Computed values

Q: What does DFT (r2SCAN) give for Sr2Mn2O5 [Pbam]?
A: The cell volume (Z = 2) is 224.3 Å³.

Q: What does DFT (r2SCAN) give for MgTiTa [P4/nmm]?
A: The unit cell volume is 115.4 Å³ and the number of formula units Z is 2.

Task: estimate the PET-OMat-S (machine-learned potential) result for Ga4As3Sb [Cm].
Answer: volume of the unit cell 405.1 Å³ and number of formula units Z 2

Q: What does r2SCAN+rVV10 give for C40H24S2 [P-1]?
A: The volume of the unit cell is 661.3 Å³ and the number of atoms in the cell is 66.

Task: estimate the DFT-PBEsol result for Nb2ZrCr [Cmmm].
Answer: unit-cell volume 135.6 Å³ and number of atoms in the cell 8

Q: What does DFT (r2SCAN) give for BeSi2O5 [Pnma]?
A: The cell volume V (Z = 4) is 285.1 Å³.

Task: estimate the DFT (r2SCAN) result for MgMoN2 [P6_3/mmc].
Answer: cell volume 77.12 Å³ and number of atoms in the cell 8

Task: estimate the PET-MAD-S 1.6 (machine-learned potential) result for SnSi3CGe3 [Cm].
Answer: conventional cell volume 309.9 Å³, number of formula units Z 2 and volume per atom 19.37 Å³

Task: estimate the DFT-PBE result for HfWO4 [P2_1].
Answer: unit-cell volume (12 atoms) 133.4 Å³

Task: estimate the DFT (r2SCAN) result for CrRh [Cmmm].
Answer: unit-cell volume 108.0 Å³, number of formula units Z 4 and volume per atom 13.50 Å³

Task: estimate the DFT (r2SCAN) result for Sr16Sc31InO64 [Cm].
Answer: cell volume (224 atoms) 2822 Å³

Q: What does BEEF-vdW give for Ba2TiO3H [Immm]?
A: The unit cell volume is 220.0 Å³ and the number of atoms in the cell is 14.

Task: estimate the r2SCAN+rVV10 result for CaB2Se4 [Cccm].
Answer: conventional cell volume 578.8 Å³ and number of formula units Z 4

Q: What does EAM (force field) give for Zr5Co [P4/mmm]?
A: The unit cell volume is 124.5 Å³ and the number of formula units Z is 1.

Task: estimate the DFT-PBEsol result for BaSrZr2O6 [P4/mmm].
Answer: cell volume V 143.7 Å³ and number of formula units Z 1

Task: estimate the DFT-PBEsol result for SrPtTe [Cmcm].
Answer: unit cell volume (Z = 4) 308.7 Å³

Task: estimate the PET-OMAD-S (machine-learned potential) result for CuAu-I ordered In0.5Ga0.5As [P-4m2].
Answer: unit cell volume 101.7 Å³ and number of atoms in the cell 4

Task: estimate the DFT (r2SCAN) result for RhIr2Cu [P4mm].
Answer: volume of the conventional unit cell 53.92 Å³ and number of formula units Z 1

Q: What does r2SCAN+SOC give for MgSbS2I [C2/m]?
A: The volume of the conventional unit cell is 517.7 Å³, the number of atoms in the cell is 20 and the volume per atom is 25.89 Å³.

Task: estimate the DFT-PBE result for GeSiO4 [I-4].
Answer: unit-cell volume 188.4 Å³, number of atoms in the cell 12 and volume per atom 15.70 Å³

Task: estimate the r2SCAN+rVV10 result for paralaurionite (Pb(OH)Cl).
Answer: unit-cell volume (16 atoms) 276.6 Å³

Task: estimate the DFT-PBEsol result for SrAl2Si2 [P-3m1].
Answer: volume of the conventional unit cell (5 atoms) 110.8 Å³ and volume per atom 22.16 Å³

Task: estimate the DFT (r2SCAN) result for YPd5Sb [P4/mmm].
Answer: cell volume V 126.6 Å³ and number of atoms in the cell 7

Q: What does r2SCAN+rVV10 give for ScMoRu2 [Fm-3m]?
A: The unit cell volume is 243.0 Å³, the number of formula units Z is 4 and the volume per atom is 15.19 Å³.

Task: estimate the r2SCAN+D3(BJ) result for Hf2NbS3Te3 [P3m1].
Answer: unit cell volume 224.5 Å³ and number of atoms in the cell 9

Q: What does DFT (r2SCAN) give for Co3Rh3Pt2 [Pmmm]?
A: The unit-cell volume is 107.0 Å³, the number of atoms in the cell is 8 and the volume per atom is 13.37 Å³.

Task: estimate the DFT (r2SCAN) result for LiNp5S8 [P1].
Answer: volume of the conventional unit cell (Z = 1) 305.5 Å³

Q: What does SevenNet-0+D3(BJ) (machine-learned potential) give for GaAlSb2 [Cm]?
A: The cell volume is 464.6 Å³ and the number of formula units Z is 4.

Task: estimate the MACE-MPA-0 (machine-learned potential) result for ZnNbVO6 [Cm].
Answer: volume of the unit cell 223.1 Å³ and number of atoms in the cell 18

Task: estimate the DFT-PBE result for PbGe2Si7 [R3m].
Answer: unit cell volume (hexagonal axes, Z = 3) 685.7 Å³

Task: estimate the DFT-PBE result for SrGa2 [P6/mmm].
Answer: cell volume V (3 atoms) 79.47 Å³

Task: estimate the DFT-PBEsol result for ScYAl2N4 [P4mm].
Answer: volume of the unit cell 87.31 Å³, number of atoms in the cell 8 and volume per atom 10.91 Å³